When a (111)-oriented Ca5Al6O14 surface (Cmc21) is calculated with r²SCAN, the surface energy per unit area is 1.28 J m⁻².
When a (001)-oriented Sc3Hf4N8 surface (C2/m) is calculated with r²SCAN, the surface energy per unit area is 1.36 J m⁻².
We ran r²SCAN+U on the (11-1) surface of V(PO4)F (C2/c) (ending in half a plane of O over P, half a plane of O and 2 O) and found that its surface energy per unit area is 0.85 J m⁻².
We ran r²SCAN on a (11-20)-oriented Li3LaPt2 surface (P6/mmm) and found that its surface energy per unit area is 0.86 J m⁻².
When a (11-20)-oriented TaTi2SiC4 surface (P3m1) (8.2-Å-thick slab) is calculated with MACE-MPA-0 (machine-learned potential), the surface energy per unit area is 1.84 J m⁻².
We ran r²SCAN+rVV10 on a (10-1)-oriented CF4 phase II surface and found that its surface energy per unit area is 0.09 J m⁻².
When the (211) surface of Fe7Rh (Im-3m) is calculated with r²SCAN, the surface energy per unit area is 2.54 J m⁻².
We ran HSE on the (11-20) surface of Nb4AlSiC2 (P-6m2) (6.3 Å film) (remark: doubtful: it includes the strain energy of another functional's geometry) and found that its surface energy per unit area is 2.68 J m⁻².